Computed values

Within r2SCAN meta-GGA, the Li<sub>Al</sub>–C<sub>N</sub> complex in aluminum nitride (AlN) (remark: C_N–Li_Al(+3) can rearrange into a lower defect; C_N–Li_Al(+2) has rearranged away from the named sites; C_N–Li_Al can rearrange into a lower defect) is found to have a (2+/3+) charge transition level above the VBM of 0.64 eV.
V<sub>Te</sub> in ordered Mg<sub>0.5</sub>Zn<sub>0.5</sub>Te in P-4m2, #115 was studied in DD-RSH-CAM (remark: further charges may be stable), where its (0/2+) charge transition level above the VBM equals 1.51 eV, its (0/2+) charge transition level below the CBM equals 1.61 eV, its (2-/0) charge transition level above the VBM equals 2.57 eV and its (2-/0) charge transition level below the CBM equals 0.55 eV.
V<sub>As</sub> in zinc diarsenide (ZnAs<sub>2</sub>) in P4<sub>3</sub>2<sub>1</sub>2, #96 (site 8b, x/a = 0.0, y/b = 0.98, z/c = 0.87) was studied in r²SCAN with HSE06 band edges, where its (0/+) charge transition level above the VBM equals 0.48 eV, its (0/+) charge transition level below the CBM equals 1.25 eV, its (-/0) charge transition level above the VBM equals 0.96 eV and its (-/0) charge transition level below the CBM equals 0.77 eV.
Zn<sub>Li</sub> in LiZn(CO<sub>3</sub>)(OH) in Pmn2<sub>1</sub>, #31 was studied in r²SCAN with HSE06 band edges, where its (-/+) charge transition level above the VBM equals 4.74 eV and its (-/+) charge transition level below the CBM equals 1.19 eV.
N on O's site in Si2N2O in Cmc21 was studied in r2SCAN meta-GGA, where its (0/+) charge transition level above the VBM equals -0.16 eV and its (-/0) charge transition level above the VBM equals 1.49 eV.
Within HSE06 hybrid DFT, C vacancy in C4H2Cl2N4O2 in C2/c (remark: further charges may be stable) is found to have a (0/+) charge transition level above the VBM of 0.84 eV, a (0/+) charge transition level below the CBM of 2.66 eV, a (2-/0) charge transition level above the VBM of 3.47 eV and a (2-/0) charge transition level below the CBM of 0.03 eV.
Li<sub>Be</sub> in Cd<sub>3</sub>BeS<sub>4</sub> in P-43m, #215 was studied in DD-RSH-CAM, where its (-/+) charge transition level above the VBM equals 0.73 eV and its (-/+) charge transition level below the CBM equals 2.56 eV.
Within HSE06 hybrid DFT, W<sub>Nb</sub> in AgNb(PO<sub>4</sub>)<sub>2</sub> in C2/m, #12 is found to have a (0/+) charge transition level above the VBM of 1.52 eV, a (0/+) charge transition level below the CBM of 1.47 eV, a (-/0) charge transition level above the VBM of 2.71 eV and a (-/0) charge transition level below the CBM of 0.29 eV.